First-principles data

[r2SCAN meta-GGA] SrCa2RhIn (space group P4/mmm): formation energy = -0.36 eV per atom
[r2SCAN meta-GGA] CrB3 (space group R-3m): formation energy = -0.20 eV per atom
[r2SCAN meta-GGA] LiCoIrSi (space group R-3m), 2/2 superlattice: formation energy = -0.51 eV per atom
[r²SCAN+rVV10] La4Pd3Te8 (space group P-4m2): formation energy = -1.32 eV per atom
[SevenNet-l3i5 (machine-learned potential)] Ir7Ga (space group Fm-3m): formation energy = -0.10 eV per atom
[r²SCAN+rVV10] NbO2Cl (space group Pnma): formation energy = -2.52 eV per atom
[r2SCAN meta-GGA] TaV2Ga (space group P4/mmm): formation energy = -0.22 eV per atom
[r2SCAN meta-GGA] Mn3InSb5 (space group P6/mmm): formation energy = 0.00 eV per atom
[r2SCAN meta-GGA] GaVO2 (space group R-3m): formation energy = -1.98 eV per atom
[PET-OMat-S (machine-learned potential)] TiTa2Mo (space group Immm): formation energy = -0.06 eV per atom
[r2SCAN meta-GGA] NbSb (space group P213): formation energy = -0.23 eV per atom
[r2SCAN meta-GGA] CaCo2As2 (space group I4/mmm): formation energy = -0.60 eV per atom
[r2SCAN meta-GGA] CaAg2SnS4 (space group P-42m): formation energy = -0.78 eV per atom
[r2SCAN meta-GGA] Au6Sn2Sb (space group C2/m): formation energy = 0.00 eV per atom
[optB86b-vdW] Mg2NiAl3 (space group P63/mmc): formation energy = -0.25 eV per atom
[r2SCAN meta-GGA] Ta3RuRh2 (space group Imma): formation energy = -0.43 eV per atom